Calculations on Ac2Cs2HfS6 in C2/m with r2SCAN+rVV10 yield an energy above hull of 80 meV/atom, a cohesive energy of 5.18 eV/atom, a density of 4.88 g/cm³ and a formation energy with spin-orbit coupling of -2.053 eV/atom.
With r2SCAN+rVV10, we obtain for InSe3Y in R3m an energy above hull of 29 meV/atom, a cohesive energy of 4.42 eV/atom and a density of 5.06 g/cm³.
With r2SCAN+rVV10, we obtain for Cl8FrGa3 in C2/m an energy above hull of 49 meV/atom, a density of 3.16 g/cm³ and a formation energy with spin-orbit coupling of -1.492 eV/atom.
Calculations on C10H10N2 in Fdd2 with r2SCAN+rVV10 yield an energy above hull of 147 meV/atom, a cohesive energy of 5.05 eV/atom and a density of 1.35 g/cm³.